Simulation summary

S8Sc4Tm3 in No. 123 by PBE → cell volume V (Z = 1) 299.2 Å³
glaserite-type K3LuO8V2 by PBE → volume of the conventional unit cell (Z = 1) 233.5 Å³, volume per atom 16.68 Å³
C20H20F6O4PS12 in P-1 by r2SCAN+rVV10 → volume of the unit cell 729.5 Å³, number of atoms in the cell 63
MgNa2Sn in No. 194 by r2SCAN → cell volume (8 atoms) 220.6 Å³
K2Li2SnTe4 in No. 21 by r2SCAN → unit-cell volume (Z = 2) 633.8 Å³
gamma-germanium(IV) nitride by MACE-MPA-0 (machine-learned potential) → cell volume V (56 atoms) 576.4 Å³
AlGa2Li3O5S in No. 1 by PBEsol → cell volume 117.6 Å³, number of formula units Z 1
RuSn in No. 194 by PET-OMat-S (machine-learned potential) → unit cell volume 80.10 Å³, number of formula units Z 2